{"formula": "tetragonal Ag₆SnSO₈", "sg": "I4₁/amd", "xc": "PBEsol", "unit cell volume (Z = 4) [Å³]": 902.3}
{"formula": "cubic YScRh₄", "sg": "F4̄3m", "xc": "r2SCAN", "unit cell volume [Å³]": 405.4, "number of atoms in the cell": 24, "volume per atom [Å³]": 16.89}
{"formula": "In5P2Sb3", "sg": "I-4m2", "xc": "PET-OMat-S+D3(BJ) (machine-learned potential)", "unit cell volume [Å³]": 621.2, "number of formula units Z": 2}
{"formula": "monoclinic Hf₂TiSi₂", "sg": "C2/m", "xc": "MACE-MPA-0 (machine-learned potential)", "unit cell volume (20 atoms) [Å³]": 347.3, "volume per atom [Å³]": 17.36}